First-principles data

According to DFT-r2SCAN, the nickel silicide Ni3Si4 in R-3m has a bulk modulus of 175 GPa.

According to SevenNet-0 (machine-learned potential), Ga3AlAsSb3 in Pmm2 has a bulk modulus of 46 GPa.